DFT results

crystal & symmetry & functional & result \\
\hline
tetragonal SnCdO2 & P4mm & vdW-DF-cx & volume of the conventional unit cell 67.33 Å³; number of formula units Z 1; volume per atom 16.83 Å³ \\
L12 Pt3In & Pm-3m & hybrid DFT (HSE06) & volume of the conventional unit cell (4 atoms) 64.25 Å³; volume per atom 16.06 Å³ \\
Li2PdTe & P63/mmc & DFT-PBE & volume of the conventional unit cell 152.3 Å³; number of formula units Z 2 \\
Lu3Sc3Al2N & Fmm2 & hybrid DFT (HSE06) & volume of the conventional unit cell 758.2 Å³; number of formula units Z 4; volume per atom 21.06 Å³ \\
orthorhombic Ba2PdCu3 & Fmmm & DFT (r2SCAN) & volume of the conventional unit cell 1188 Å³; number of formula units Z 8; volume per atom 24.76 Å³ \\
Zr3AlN & Cmcm & DFT-PBE & volume of the conventional unit cell 351.5 Å³; number of formula units Z 4 \\
orthorhombic SrCd2As2 & Pnma & r2SCAN+rVV10 & volume of the conventional unit cell (Z = 4) 512.8 Å³ \\
monoclinic Zr4Co4AlSn & C2/m & MACE-MPA-0 (machine-learned potential) & volume of the conventional unit cell (20 atoms) 333.6 Å³; volume per atom 16.68 Å³ \\
orthorhombic Pd3Pt3Si2 & Pmmm & DFT-PBEsol & volume of the conventional unit cell 113.0 Å³; number of formula units Z 1 \\
orthorhombic Hf2RuN3 & Immm & HSE03+SOC & volume of the conventional unit cell (12 atoms) 132.6 Å³; volume per atom 11.05 Å³ \\
orthorhombic Ti2VGe6 & C222 & DFT (r2SCAN) & volume of the conventional unit cell (18 atoms) 275.5 Å³ \\
Na3VO4 & P-43m & LDA+U & volume of the conventional unit cell (8 atoms) 112.6 Å³ \\
monoclinic Zr3GeO8 & Cm & SevenNet-0 (machine-learned potential) & volume of the conventional unit cell 335.1 Å³; number of formula units Z 2 \\
hexagonal Li2Pt & P63/mmc & DFT (r2SCAN) & volume of the conventional unit cell 80.34 Å³; number of formula units Z 2; volume per atom 13.39 Å³ \\
hexagonal zinc telluride (ZnTe) & P63mc & CHGNet 0.3.0+D3(BJ) (machine-learned potential) & volume of the conventional unit cell (12 atoms) 339.4 Å³ \\
Fe2AlO4 spinel & Fd-3m & PET-OMat-S (machine-learned potential) & volume of the conventional unit cell 581.8 Å³; number of formula units Z 8 \\
triclinic Zn4TiGe2SiN8 & P1 & DFT (r2SCAN) & volume of the conventional unit cell (Z = 1) 180.3 Å³ \\
SmO2 & C2/m & DFT-PBEsol & volume of the conventional unit cell 161.4 Å³; number of formula units Z 4 \\
PbCdSn2Se4 & C2/m & DFT (r2SCAN) & volume of the conventional unit cell (16 atoms) 431.7 Å³ \\
orthorhombic Sc2MgRh & Immm & DFT (r2SCAN) & volume of the conventional unit cell (8 atoms) 159.0 Å³ \\
C22H14 & P21 & r2SCAN+rVV10 & volume of the conventional unit cell 660.2 Å³; number of atoms in the cell 72; volume per atom 9.170 Å³ \\
rhombohedral sodium lanthanum oxide (NaLaO2) & R-3m & WC & volume of the conventional unit cell (hexagonal axes) 191.7 Å³; number of formula units Z 3; volume per atom 15.97 Å³ \\
ScRh7 & Fm-3m & DFT (r2SCAN) & volume of the conventional unit cell 452.8 Å³; number of formula units Z 4 \\
monoclinic cesium tetraiodocadmate & P21/m & r2SCAN+rVV10 & volume of the conventional unit cell (14 atoms) 663.5 Å³ \\